Computed values

Pr₂(C₂O₄)₃·6H₂O (P2₁/c) by r2SCAN+rVV10 → DOS effective mass m_d* of the conduction band 12 m₀, effective DOS N_c (T = 300 K) 1e+21 per cm³, energy separation to the next conduction band 0.00 eV, hole mass 23 m₀, density of states effective mass of holes 15 m₀, valence band effective density of states N_v at 300 K 1.4e+21 per cm³
IrLiK₂H₆ (P3̄m1) by r2SCAN meta-GGA → DOS effective mass m_d* of the conduction band 1.9 m₀, effective DOS N_c (T = 300 K) 6.6e+19 per cm³, energy separation to the next conduction band 0.65 eV, hole mass 39 m₀, density of states effective mass of holes 41 m₀, valence band effective density of states N_v at 300 K 6.7e+21 per cm³
dithionitronium hexafluoroarsenate ((NS₂)(AsF₆)) (C2/m) by r2SCAN+rVV10 → DOS effective mass m_d* of the conduction band 9.8 m₀, effective DOS N_c (T = 300 K) 7.7e+20 per cm³, energy separation to the next conduction band 0.02 eV, hole mass 3.0 m₀, density of states effective mass of holes 5.4 m₀, valence band effective density of states N_v at 300 K 3.1e+20 per cm³
dibismuth triselenide (Bi₂Se₃) (P3̄m1) by r2SCAN+rVV10 → DOS effective mass m_d* of the conduction band 0.24 m₀, effective DOS N_c (T = 300 K) 2.9e+18 per cm³, energy separation to the next conduction band 1.02 eV, hole mass 0.50 m₀, density of states effective mass of holes 0.49 m₀, valence band effective density of states N_v at 300 K 8.6e+18 per cm³; vs observed: Bi2Se3 (R-3m): hole mass 0.25 m_e (density-of-states, from transport)
Na2HgF4 (I41/amd) by r2SCAN meta-GGA → DOS effective mass m_d* of the conduction band 0.57 m₀, effective DOS N_c (T = 300 K) 1.1e+19 per cm³, energy separation to the next conduction band 2.19 eV, hole mass 2.3 m₀, density of states effective mass of holes 10 m₀, valence band effective density of states N_v at 300 K 8.3e+20 per cm³
ordered Sr₀.₅Ca₀.₅Se (R3̄m) by r2SCAN+rVV10 → DOS effective mass m_d* of the conduction band 0.99 m₀, effective DOS N_c (T = 300 K) 2.5e+19 per cm³, energy separation to the next conduction band 2.42 eV, hole mass 0.79 m₀, density of states effective mass of holes 1.2 m₀, valence band effective density of states N_v at 300 K 3.2e+19 per cm³
NaMg₂Se₂O₇H (Pnma) by r2SCAN meta-GGA → DOS effective mass m_d* of the conduction band 2.5 m₀, effective DOS N_c (T = 300 K) 1e+20 per cm³, energy separation to the next conduction band 0.08 eV, hole mass 9.5 m₀, density of states effective mass of holes 12 m₀, valence band effective density of states N_v at 300 K 1e+21 per cm³
C₁₀H₁₀FeN₄O₁₀ (P1̄) by r2SCAN+rVV10 → DOS effective mass m_d* of the conduction band 5.5 m₀, effective DOS N_c (T = 300 K) 3.3e+20 per cm³, CB1–CB2 separation within the CBM spin channel 0.13 eV, energy of the opposite-spin conduction band minimum above the CBM 0.01 eV, density of states effective mass of holes 17 m₀, valence band effective density of states N_v at 300 K 1.8e+21 per cm³
Sc₂Nd₂BaO₇ (P4₂/mnm) by r2SCAN meta-GGA → DOS effective mass m_d* of the conduction band 1.3 m₀, effective DOS N_c (T = 300 K) 3.5e+19 per cm³, energy separation to the next conduction band 0.00 eV, hole mass 5.5 m₀, density of states effective mass of holes 8.9 m₀, valence band effective density of states N_v at 300 K 6.7e+20 per cm³
TlCdO₅P (C2/c) by r2SCAN meta-GGA → DOS effective mass m_d* of the conduction band 0.35 m₀, effective DOS N_c (T = 300 K) 5.2e+18 per cm³, energy separation to the next conduction band 3.35 eV, hole mass 1.8 m₀, density of states effective mass of holes 1.9 m₀, valence band effective density of states N_v at 300 K 6.4e+19 per cm³
AgNiF6 (R-3) by r2SCAN+U → DOS effective mass m_d* of the conduction band 7.4 m₀, effective DOS N_c (T = 300 K) 5e+20 per cm³, CB1–CB2 separation within the CBM spin channel 0.00 eV, energy of the opposite-spin conduction band minimum above the CBM 0.00 eV, hole mass 2.4 m₀, density of states effective mass of holes 4.7 m₀
inverse spinel nickel gallium oxide (P4₁22) by r2SCAN+U → DOS effective mass m_d* of the conduction band 0.29 m₀, effective DOS N_c (T = 300 K) 3.9e+18 per cm³, CB1–CB2 separation within the CBM spin channel 1.57 eV, hole mass 4.7 m₀, density of states effective mass of holes 7.7 m₀, valence band effective density of states N_v at 300 K 5.4e+20 per cm³
MgTlRbF₆ (Imma) by r2SCAN meta-GGA → DOS effective mass m_d* of the conduction band 0.89 m₀, effective DOS N_c (T = 300 K) 2.1e+19 per cm³, energy separation to the next conduction band 1.53 eV, hole mass 4.2 m₀, density of states effective mass of holes 7.8 m₀, valence band effective density of states N_v at 300 K 5.4e+20 per cm³
Sr6Bi3Sb (P21/c) by r2SCAN+rVV10 → DOS effective mass m_d* of the conduction band 0.13 m₀, effective DOS N_c (T = 300 K) 1.2e+18 per cm³, energy separation to the next conduction band 0.43 eV, hole mass 1.3 m₀, density of states effective mass of holes 1.5 m₀, valence band effective density of states N_v at 300 K 4.4e+19 per cm³
ordered Cs₀.₅K₀.₅TlTe (P3̄m1) by r2SCAN+rVV10 → DOS effective mass m_d* of the conduction band 1.7 m₀, effective DOS N_c (T = 300 K) 5.6e+19 per cm³, energy separation to the next conduction band 0.65 eV, hole mass 0.79 m₀, density of states effective mass of holes 2.0 m₀, valence band effective density of states N_v at 300 K 7.2e+19 per cm³
GaZnKCl₄ (P2₁/m) by r2SCAN+rVV10 → DOS effective mass m_d* of the conduction band 0.80 m₀, effective DOS N_c (T = 300 K) 1.8e+19 per cm³, energy separation to the next conduction band 0.61 eV, hole mass 1.9 m₀, density of states effective mass of holes 3.0 m₀, valence band effective density of states N_v at 300 K 1.3e+20 per cm³
C₁₂H₁₂Br₂N₄O₃ (P2₁) by r2SCAN+rVV10 → DOS effective mass m_d* of the conduction band 15 m₀, effective DOS N_c (T = 300 K) 1.4e+21 per cm³, energy separation to the next conduction band 0.00 eV, hole mass 18 m₀, density of states effective mass of holes 12 m₀, valence band effective density of states N_v at 300 K 1.1e+21 per cm³
UGaInCl₆ (P3̄1c) by r2SCAN+U → DOS effective mass m_d* of the conduction band 14 m₀, effective DOS N_c (T = 300 K) 1.3e+21 per cm³, CB1–CB2 separation within the CBM spin channel 0.00 eV, energy of the opposite-spin conduction band minimum above the CBM 0.92 eV, hole mass 1.1 m₀, density of states effective mass of holes 0.72 m₀
ordered K₁.₅Na₀.₅AgAs (Pm) by r2SCAN+rVV10 → DOS effective mass m_d* of the conduction band 0.37 m₀, effective DOS N_c (T = 300 K) 5.6e+18 per cm³, energy separation to the next conduction band 0.29 eV, hole mass 2.0 m₀, density of states effective mass of holes 1.9 m₀, valence band effective density of states N_v at 300 K 6.8e+19 per cm³
CdGaCl5 (C2/c) by r2SCAN+rVV10 → DOS effective mass m_d* of the conduction band 0.42 m₀, effective DOS N_c (T = 300 K) 6.8e+18 per cm³, energy separation to the next conduction band 1.50 eV, hole mass 4.7 m₀, density of states effective mass of holes 7.5 m₀, valence band effective density of states N_v at 300 K 5.2e+20 per cm³
Np₂OF₈ (Immm) by r2SCAN+rVV10 → DOS effective mass m_d* of the conduction band 23 m₀, effective DOS N_c (T = 300 K) 2.8e+21 per cm³, CB1–CB2 separation within the CBM spin channel 0.00 eV, hole mass 15 m₀, density of states effective mass of holes 18 m₀, valence band effective density of states N_v at 300 K 2e+21 per cm³
RbTbO2 (R-3m) by r2SCAN meta-GGA → DOS effective mass m_d* of the conduction band 1.3 m₀, effective DOS N_c (T = 300 K) 3.8e+19 per cm³, energy separation to the next conduction band 2.49 eV, hole mass 2.2 m₀, density of states effective mass of holes 6.8 m₀, valence band effective density of states N_v at 300 K 4.4e+20 per cm³
In₄AuBiSe₈ (R3m) by r2SCAN+rVV10 → DOS effective mass m_d* of the conduction band 0.37 m₀, effective DOS N_c (T = 300 K) 5.7e+18 per cm³, energy separation to the next conduction band 0.71 eV, hole mass 1.4 m₀, density of states effective mass of holes 7.8 m₀, valence band effective density of states N_v at 300 K 5.5e+20 per cm³
PrPS4 (I41/acd) by r2SCAN meta-GGA → DOS effective mass m_d* of the conduction band 4.5 m₀, effective DOS N_c (T = 300 K) 2.4e+20 per cm³, energy separation to the next conduction band 0.00 eV, hole mass 2.3 m₀, density of states effective mass of holes 3.7 m₀, valence band effective density of states N_v at 300 K 1.8e+20 per cm³